Computed values

## film of AuI(001) on GaAs(110)
r2SCAN+rVV10 with HSE06 band edges results
band offset VBM(AuI) − VBM(GaAs): -0.0586 eV
band offset CBM(AuI) − CBM(GaAs): 0.737 eV

## film of NdOBr(001) on BaSnO3(100)
r2SCAN+rVV10 with HSE06 band edges results
remark: 4f levels left out
band offset VBM(NdOBr) − VBM(BaSnO3): -2.02 eV
band offset CBM(NdOBr) − CBM(BaSnO3): 0.890 eV

## P-4m2 AlInAs2(100) [zincblende (110)] on F-43m GaAs(110)
HSE06 results
remark: not checked against measurements
band offset VBM(AlInAs2) − VBM(GaAs): -0.08 eV
band offset CBM(AlInAs2) − CBM(GaAs): 0.00 eV

## film of Mg3Sb2(0001) on Si(111)
r2SCAN+rVV10 with HSE06 band edges results
band offset VBM(Mg3Sb2) − VBM(Si): 0.473 eV